With DFT-PBE, we obtain for Mn2CoO3 (P-3m1) a unit cell volume (Z = 1) of 62.57 Å³. Calculations on H1 S2 Ta1 (R3m) with DFT (LDA) yield a unit cell volume (hexagonal axes, Z = 3) of 171.3 Å³. Calculations on H2 I1 Na1 Se1 (Pmma) with r2SCAN+rVV10 yield a unit cell volume (10 atoms) of 246.5 Å³ and a volume per atom of 24.65 Å³. Calculations on palladium monosilicide (PdSi) (P213) with PET-OMAD-S (machine-learned potential) yield a unit cell volume (Z = 4) of 111.3 Å³. With DFT-r2SCAN, we obtain for SrFe6Ge6 (P6/mmm) a unit cell volume of 191.5 Å³, a number of atoms in the cell of 13 and a volume per atom of 14.73 Å³. Calculations on As2 O8 Sr3 (R-3m) with SevenNet-0 (machine-learned potential) yield a unit cell volume (hexagonal axes, 39 atoms) of 566.9 Å³. Calculations on N3 Ti1 Zr2 (C2/m) with DFT-PBEsol yield a unit cell volume of 131.7 Å³ and a number of formula units Z of 2. With MACE-MPA-0+D3(BJ) (machine-learned potential), we obtain for Ga1 In1 O3 (Cmc21) a unit cell volume of 255.5 Å³ and a number of atoms in the cell of 20. Calculations on Mg4STe3 (R3m) with HSEsol yield a unit cell volume (hexagonal axes) of 722.9 Å³ and a number of atoms in the cell of 24. With AM05, we obtain for Cu1 F1 Se1 Sr1 (P4/nmm) a unit cell volume (Z = 2) of 143.7 Å³. With DFT-PBE, we obtain for HfZrMo4 (F-43m) a unit cell volume of 439.4 Å³ and a number of formula units Z of 4. Calculations on Al1 Cr2 Li1 O8 V2 (Imm2) with r2SCAN+U yield a unit cell volume (Z = 2) of 279.4 Å³. Calculations on Cu3AsS4 (I-42m) with DFT-r2SCAN yield a unit cell volume of 289.8 Å³ and a number of formula units Z of 2. Calculations on Cu2 Ga1 In1 S4 (I-42m) with PET-OMat-S (machine-learned potential) yield a unit cell volume of 325.5 Å³, a number of atoms in the cell of 16 and a volume per atom of 20.35 Å³. Calculations on Ga3 Sr1 Zn1 (Fmm2) with PET-OMat-S (machine-learned potential) yield a unit cell volume of 428.6 Å³ and a number of atoms in the cell of 20. Calculations on Bi2 Fe1 O6 Sc1 (R3) with MACE-MPA-0 (machine-learned potential) (remark: not the ground state) yield a unit cell volume (hexagonal axes, Z = 3) of 410.1 Å³ and a volume per atom of 13.67 Å³. Calculations on Ni2 Si3 Ti1 Zr2 (Cmc21) with MACE-MPA-0 (machine-learned potential) yield a unit cell volume of 481.3 Å³ and a number of atoms in the cell of 32. With DFT-r2SCAN, we obtain for Ag2GeTeSe2 (Imm2) a unit cell volume of 331.8 Å³ and a number of atoms in the cell of 12. Calculations on Ta5Mo (Cmmm) with EAM (force field) yield a unit cell volume (Z = 2) of 210.7 Å³. With AM05, we obtain for L12 NbCo3 a unit cell volume (Z = 1) of 46.21 Å³ and a volume per atom of 11.55 Å³. Calculations on Ba1 I1 O2 P1 (Cmcm) with SevenNet-0 (machine-learned potential) yield a unit cell volume (20 atoms) of 472.0 Å³. With optB88-vdW, we obtain for hexagonal yttrium orthoaluminate (P63/mmc) a unit cell volume of 120.5 Å³, a number of formula units Z of 2 and a volume per atom of 12.05 Å³. Calculations on Ge1 Mg1 O6 Sc2 (P4/mmm) with MACE-MPA-0 (machine-learned potential) yield a unit cell volume (Z = 1) of 105.1 Å³. Calculations on C16H12ClFO2S (P-1) with r2SCAN+rVV10 yield a unit cell volume of 650.8 Å³ and a number of atoms in the cell of 66. Calculations on Br6 In1 Rb1 Zn1 (P312) with PBEsol+D3(BJ) yield a unit cell volume (9 atoms) of 288.6 Å³ and a volume per atom of 32.07 Å³. Calculations on B1 Ga2 In1 N4 (Pm) with DFT-PBE yield a unit cell volume (Z = 1) of 88.16 Å³. Calculations on Al2 Ga1 O6 Sc1 (R3) with DFT-PBE yield a unit cell volume (hexagonal axes, 30 atoms) of 303.3 Å³ and a volume per atom of 10.11 Å³. Calculations on LN-type zinc metatitanate with optB88-vdW yield a unit cell volume (hexagonal axes) of 316.1 Å³, a number of formula units Z of 6 and a volume per atom of 10.54 Å³. With DFT-HSE06, we obtain for Ca1 In1 (Pm-3m) a unit cell volume of 57.45 Å³ and a number of formula units Z of 1. With DFT-r2SCAN, we obtain for Fe1 Ga3 Ge2 La3 (P-62m) a unit cell volume (9 atoms) of 201.9 Å³. Calculations on Cu2VTe2 (P-3m1) with HSE06+D3 yield a unit cell volume (Z = 1) of 98.50 Å³. With PET-MAD-S 1.6 (machine-learned potential), we obtain for Mo1 N2 Ti1 (P-3m1) a unit cell volume of 39.59 Å³, a number of atoms in the cell of 4 and a volume per atom of 9.897 Å³.